Calculated properties

PET-OMat-S (machine-learned potential) gives the molybdenum gallium boride MoGa2B2 (space group Imm2) a cell volume (Z = 2) of 126.5 Å³ and a volume per atom of 12.65 Å³. OFR2 predicts that CdPbSSe (space group R3m) has a cell volume (hexagonal axes) of 287.9 Å³ and a number of atoms in the cell of 12. PET-OMat-S (machine-learned potential) gives CdPbS3SeSn2 (space group Cm) a cell volume of 413.4 Å³ and a number of atoms in the cell of 16. PBE0 gives NaAuTl intermetallic (space group Cmcm) a cell volume of 282.4 Å³ and a number of formula units Z of 4. Stillinger-Weber (force field) gives CdHgSSe (space group Pmm2) a cell volume of 211.1 Å³, a number of formula units Z of 2 and a volume per atom of 26.39 Å³. r2SCAN predicts that PrPt (space group Pnma) has a cell volume of 197.0 Å³, a number of atoms in the cell of 8 and a volume per atom of 24.63 Å³. PET-OMAD-S (machine-learned potential) predicts that MgLaYAl intermetallic (space group F-43m) has a cell volume of 413.8 Å³, a number of atoms in the cell of 16 and a volume per atom of 25.86 Å³. PBEsol gives Hg4Mg2S2SeTe3 (space group Cm) a cell volume of 708.2 Å³ and a number of atoms in the cell of 24.